First-principles data

- Ta2NbW3C6 (Cm), molybdenum-on-tungsten substitution (Mo_W) (site 2 of 3), 1 in 6: MS-PBEl N(E) within ~0.4 eV of E_F 0.503 states/eV per atom
- La2MgAg3In4 (P-4m2): r2SCAN mean Bader atomic volume of lanthanum 25.7 Å^3, mean Bader atomic volume of magnesium 8.0 Å^3, mean Bader atomic volume of silver 25.6 Å^3, mean Bader atomic volume of indium 28.1 Å^3
- P4/mmm TiAlN2(001) [rock salt (100)]/R-3m B6As(10-11): r2SCAN+rVV10 with HSE06 band edges (remark: this method failed a lab check: a barrier's change between two metals on one substrate) barrier height Φ_Bn 1.68 eV, barrier height Φ_Bp 1.71 eV
- Pt2PdSb (P4/mmm): r2SCAN (remark: metallic, and in good metals electrons carry most of the heat) K/μ 10.4, longitudinal sound velocity 3.73 km s⁻¹, shear sound velocity 1.09 km s⁻¹, average elastic wave velocity v_m 1.24 km s⁻¹, Debye temp. 145 K, κ_min 0.51 W/m·K
- In2GaAs3 (C2/m), at 4 GPa: PET-MAD-S 1.6 (machine-learned potential) mean atomic volume 20.9 Å³ per atom
- HfZrTi2Ir2 (Imm2), 1 + 1 superlattice: PBEsol N(E) within ~0.4 eV of E_F 0.771 states/eV per atom
- Cr2NiRu (P4/mmm): r2SCAN nearest-neighbour bond length d(Cr–Ni) 2.59 angstrom, nearest-neighbour bond length d(Cr–Ru) 2.59 angstrom
- Pa2MoSi2 (P4/mbm): r2SCAN reflectance (λ = 450 nm) 54 %, reflectance (λ = 550 nm) 55 %, reflectance (λ = 633 nm) 58 %, reflectance (λ = 650 nm) 58 %
- RhTe (P63/mmc): r2SCAN width of the photon-energy range with hyperbolic dispersion 0.00 eV, average interband contribution to Im(ε) in the 800–2500 nm range 30
- Ag2GeF6 (P21/c), mobile holes (h⁺): r2SCAN + spin-orbit coupling (remark: The holes are so heavy that they may hop rather than move in bands, which the calculation assumes) (PF/τ)_max (300 K) 5.9 ×10¹⁰ W/(m K² s), (PF/τ)_max (600 K) 5.2 ×10¹⁰ W/(m K² s), (PF/τ)_max (900 K) 4.3 ×10¹⁰ W/(m K² s)
- LaNiO2 (P4/mmm): r2SCAN+U, Reuss's bound at 300 K bulk elastic modulus 144 GPa
- Dy2O2(CN2) (P-3m1), (0001) surface, O-terminated, with Dy beneath, from the bulk band edges: r2SCAN (remark: 4f levels left out) CBM depth below vacuum 1.89 eV
- ScZrRu2 (Fm-3m): r2SCAN heat of formation -0.71 eV atom⁻¹
- CsPbBr2Cl (Cmc21): HSE06 heat of formation -1.50 eV atom⁻¹
- Ag21S72Sb7 glass: r2SCAN+rVV10 (remark: a learned potential made the glass) material density 3.936 g/cm^3, Young's modulus of elasticity 24.195 GPa, avg. bond length 2.433 angstrom, energy of formation ΔE_f 0.020 eV atom⁻¹
- La2Pt4Ga3Sb (P-4m2), 121Sb Mössbauer spectrum: r2SCAN Sb isomer shift δ (vs. InSb) 1.64 mm/s, Sb quadrupole coupling constant 4.85 mm/s, Sb-site V_zz -11.1 ×10²¹ V/m², quadrupole asymmetry parameter for antimony 0.00
- HfZrTiSe6 (P312), at 0.5 GPa: rVV10 lowest q = 0 optical phonon frequency ν_opt (minus sign if imaginary) 57.48 cm^-1
- SeS (P1), +3% biaxial strain in the (010) plane, other dimensions held: MVS calculated band gap 2.12 eV
- C7H5Bi (Pc): rVV10 (remark: without LO-TO splitting) highest-frequency Γ mode without LO–TO splitting 3347 cm^-1
- TlNpCl5 (C2/c): r2SCAN+U Tl-site V_zz -3.49 ×10²¹ V/m², quadrupole asymmetry parameter for thallium 0.20
- WCr4Ru (F-43m): r2SCAN reflectance (λ = 450 nm) 58 %, reflectance (λ = 550 nm) 67 %, reflectance (λ = 633 nm) 70 %, reflectance (λ = 650 nm) 70 %
- CrMnCo2 (P4/mmm): r2SCAN density of electronic states at ε_F 0.90 per eV per atom
- Mg4In2N (I41/amd), (001) surface, ending in In over Mg: r2SCAN electron work function 4.03 eV
- ordered Ba0.8Ca0.2Mg (P4/mmm): r2SCAN imaginary part of the interband dielectric function at 0.5 eV 58, imaginary part of the interband dielectric function at 0.75 eV 35, imaginary part of the interband dielectric function at 1 eV 16, imaginary part of the interband dielectric function at 1.25 eV 9.8, imaginary part of the interband dielectric function at 1.5 eV 9.6, imaginary part of the interband dielectric function at 2 eV 13